Calculated properties

DFT (r2SCAN) predicts that CsPdPb (P42/mmc) has a cell volume (12 atoms) of 466.1 Å³ and a volume per atom of 38.84 Å³.
DFT (r2SCAN) gives the Sc-Ru compound Sc₂Ru (I4/mcm) a volume of the unit cell (Z = 4) of 237.6 Å³.
r2SCAN+rVV10 predicts that ZrGeSe3S (Cmc21) has a volume of the conventional unit cell of 576.5 Å³ and a number of formula units Z of 4.
hybrid DFT (HSE06) predicts that ZnTiO3 (Cmc21) has a volume of the conventional unit cell of 210.7 Å³, a number of atoms in the cell of 20 and a volume per atom of 10.54 Å³.
DFT (LDA) predicts that diantimony pentoxide (C2/c) has a cell volume of 316.1 Å³ and a number of atoms in the cell of 28.
DFT (r2SCAN) predicts that TlSeO₂F (P2₁/m) has a cell volume V (Z = 2) of 196.4 Å³.
DFT (r2SCAN) predicts that the magnesium zinc oxide Mg₃ZnO₄ (Pm3̄m) has a conventional cell volume of 75.28 Å³ and a number of formula units Z of 1.
r2SCAN+rVV10 gives La₃Mg₂P₂Se₂ (R3̄m) a unit cell volume (hexagonal axes) of 669.6 Å³ and a number of atoms in the cell of 27.
PET-MAD-S 1.6 (machine-learned potential) predicts that the sodium lithium tantalum sulfide NaLiTa₂S₄ (P3̄m1) has a conventional cell volume of 133.7 Å³, a number of formula units Z of 1 and a volume per atom of 16.72 Å³.
MACE-MPA-0 (machine-learned potential) predicts that the magnesium cadmium tin selenide Mg₂CdSnSe₄ (Pmm2) has a unit cell volume of 188.2 Å³ and a number of atoms in the cell of 8.
DFT-PBEsol predicts that the Ca-Co-Ag compound Ca₂Co₃Ag (R3̄m) has a conventional cell volume (hexagonal axes, 18 atoms) of 293.2 Å³.
DFT (r2SCAN) predicts that the niobium gallium nitride Nb₃Ga₂N (P4₁32) has a cell volume of 343.4 Å³, a number of formula units Z of 4 and a volume per atom of 14.31 Å³.
PET-OMat-S (machine-learned potential) predicts that C54 titanium digermanide (Fddd) has a cell volume of 388.6 Å³ and a number of atoms in the cell of 24.
AM05 predicts that the barium yttrium zinc germanide BaYZn₂Ge₂ (P3̄m1) has a unit cell volume of 138.1 Å³ and a number of formula units Z of 1.
DFT (r2SCAN) gives bismuth orthoniobate (I4̄m2) a unit cell volume of 191.6 Å³ and a number of formula units Z of 2.
r2SCAN+rVV10 gives KTi₄O₃N₂ (R3̄m) a volume of the conventional unit cell (hexagonal axes, Z = 3) of 316.5 Å³.
DFT-PBEsol predicts that In₂ScGaAl₂N₆ (Cm) has a unit-cell volume (24 atoms) of 309.8 Å³.
r2SCAN+D4 predicts that V₂AsTe₃I (P3m1) has a unit-cell volume of 190.3 Å³ and a number of atoms in the cell of 7.
DFT (r2SCAN) gives CrRuFeGa (F-43m) a cell volume V (16 atoms) of 202.9 Å³.
PET-OMat-S (machine-learned potential) predicts that carborundum (P6₃/mmc) has a unit cell volume of 33.94 Å³, a number of formula units Z of 2 and a volume per atom of 8.485 Å³.
WC predicts that LiNaO (P4/nmm) has a unit-cell volume of 61.92 Å³, a number of formula units Z of 2 and a volume per atom of 10.32 Å³.
DFT-PBEsol predicts that Hf6CoIn2 (P-62m) has a cell volume (Z = 1) of 181.2 Å³.
DFT-PBEsol predicts that Cu₂HgSnSe₂Te₂ (Fmm2) has a unit cell volume of 858.5 Å³ and a number of formula units Z of 4.
BLYP predicts that NaCl-type praseodymium monoarsenide has a unit cell volume (Z = 4) of 237.8 Å³.
r2SCAN+rVV10 gives InSbS₂ (R3̄m) a unit cell volume (hexagonal axes, 12 atoms) of 295.1 Å³ and a volume per atom of 24.59 Å³.
DFT-PBEsol gives MgBeSn2As4 (I-4) a volume of the unit cell of 392.7 Å³ and a number of atoms in the cell of 16.
DFT (LDA) predicts that Cd₄SeTe₃ (Amm2) has a volume of the conventional unit cell of 497.5 Å³ and a number of formula units Z of 2.
DFT-PBEsol gives SrMoS3 (Pm-3m) a volume of the conventional unit cell (Z = 1) of 104.3 Å³.
DFT (LDA) predicts that HgZn4STe4 (R3m) has a cell volume (hexagonal axes, 30 atoms) of 819.5 Å³.
r2SCAN+rVV10 gives Si₁₅C₁₃O₄ (I4̄m2) a cell volume of 647.0 Å³ and a number of formula units Z of 2.
r2SCAN+rVV10 gives K3I2Br (P-3m1) a cell volume V of 241.0 Å³ and a number of atoms in the cell of 6.
DFT (r2SCAN) predicts that the Ni-Zn compound Ni₇Zn (Fm3̄m) has a unit cell volume of 344.0 Å³, a number of formula units Z of 4 and a volume per atom of 10.75 Å³.